ErCrTeO₆ [P-31c] by r2SCAN+U and HSE06 => wavenumber ν̃ of the most intense IR line 475 cm^-1, IR intensity of the most intense mode 2271 km/mol, total IR intensity 6563 km/mol, highest longitudinal-optic (LO) polar mode frequency 750 cm^-1
CoMoO₃(SeO₃)·H₂O [P-1] by r2SCAN+U and HSE06 => wavenumber ν̃ of the most intense IR line 3433 cm^-1, IR intensity of the most intense mode 2918 km/mol, total IR intensity 11538 km/mol, highest longitudinal-optic (LO) polar mode frequency 3476 cm^-1
Fe2WO6 [Pbcn] by r2SCAN+U and HSE06 => wavenumber ν̃ of the most intense IR line 256 cm^-1, IR intensity of the most intense mode 2339 km/mol, total IR intensity 14756 km/mol, highest longitudinal-optic (LO) polar mode frequency 839 cm^-1
Ba₄CaS₅ [R-3m] by r2SCAN+rVV10 and r2SCAN => wavenumber ν̃ of the most intense IR line 160 cm^-1, IR intensity of the most intense mode 1904 km/mol, total IR intensity 3912 km/mol, highest longitudinal-optic (LO) polar mode frequency 287 cm^-1
AgPtPS₂ [Cmc2₁] by r²SCAN => wavenumber ν̃ of the most intense IR line 280 cm^-1, IR intensity of the most intense mode 300 km/mol, total IR intensity 1321 km/mol, highest longitudinal-optic (LO) polar mode frequency 520 cm^-1
Co₂O(PO₄) [C2/c] by r2SCAN+U and HSE06 => wavenumber ν̃ of the most intense IR line 552 cm^-1, IR intensity of the most intense mode 1927 km/mol, total IR intensity 8889 km/mol, highest longitudinal-optic (LO) polar mode frequency 1138 cm^-1
trigonal Te by r2SCAN+rVV10 and r2SCAN => wavenumber ν̃ of the most intense IR line 89 cm^-1, IR intensity of the most intense mode 114 km/mol, total IR intensity 171 km/mol, highest longitudinal-optic (LO) polar mode frequency 138 cm^-1
Bi₂GeO₅ [Pnma] by r²SCAN => wavenumber ν̃ of the most intense IR line 155 cm^-1, IR intensity of the most intense mode 2945 km/mol, total IR intensity 7342 km/mol, highest longitudinal-optic (LO) polar mode frequency 807 cm^-1
BaSm₂NiO₅ [Immm] by r2SCAN+U and HSE06 => wavenumber ν̃ of the most intense IR line 309 cm^-1, IR intensity of the most intense mode 1535 km/mol, total IR intensity 6635 km/mol, highest longitudinal-optic (LO) polar mode frequency 759 cm^-1
BaZnOTe [P6₃mc] by r2SCAN+rVV10 and r2SCAN => wavenumber ν̃ of the most intense IR line 281 cm^-1, IR intensity of the most intense mode 912 km/mol, total IR intensity 1772 km/mol, highest longitudinal-optic (LO) polar mode frequency 579 cm^-1
Ba₃In₂O₅Cl₂ [I4/mmm] by r²SCAN => wavenumber ν̃ of the most intense IR line 240 cm^-1, IR intensity of the most intense mode 2062 km/mol, total IR intensity 6409 km/mol, highest longitudinal-optic (LO) polar mode frequency 729 cm^-1
rutile SnO₂ [P4₂/mnm] by r²SCAN => wavenumber ν̃ of the most intense IR line 598 cm^-1, IR intensity of the most intense mode 896 km/mol, total IR intensity 2250 km/mol, highest longitudinal-optic (LO) polar mode frequency 743 cm^-1
Sr₂Ti₆O₁₁N₂ [Cm] by r²SCAN => wavenumber ν̃ of the most intense IR line 600 cm^-1, IR intensity of the most intense mode 5473 km/mol, total IR intensity 38741 km/mol, highest longitudinal-optic (LO) polar mode frequency 1039 cm^-1
Sr₂MoO₅ [C2/m] by r²SCAN => wavenumber ν̃ of the most intense IR line 784 cm^-1, IR intensity of the most intense mode 892 km/mol, total IR intensity 4518 km/mol, highest longitudinal-optic (LO) polar mode frequency 933 cm^-1
LaYS₃ [Pnma] by r2SCAN+rVV10 and r2SCAN => wavenumber ν̃ of the most intense IR line 195 cm^-1, IR intensity of the most intense mode 366 km/mol, total IR intensity 3014 km/mol, highest longitudinal-optic (LO) polar mode frequency 367 cm^-1
Ge₂MoO₆ [C2/c] by r2SCAN+U and HSE06 => wavenumber ν̃ of the most intense IR line 858 cm^-1, IR intensity of the most intense mode 1579 km/mol, total IR intensity 8522 km/mol, highest longitudinal-optic (LO) polar mode frequency 1008 cm^-1